Simulation summary

When the iron oxide Fe3O4 [Imma, #74] (start: HSE06) is calculated with spin-polarised G₀W₀@HSE06 (with PBEsol+U's spin-orbit coupling added), the splitting between majority- and minority-spin CBMs (HSE06-based G0W0, SOC included) is 0.96 eV and the separation between the CBM and the lowest empty d state in spin-orbit-corrected one-shot GW starting from HSE06 is 0.00 eV. We ran spin-polarised G₀W₀@HSE06 (with r2SCAN+U's spin-orbit coupling added) on YCu2O4 [C2/c] and found that its splitting between majority- and minority-spin CBMs (HSE06-based G0W0, SOC included) is 0.00 eV, its HSE06+G0W0 band gap with spin-orbit coupling is 2.29 eV and its separation between the CBM and the lowest empty d state in spin-orbit-corrected one-shot GW starting from HSE06 is 0.00 eV.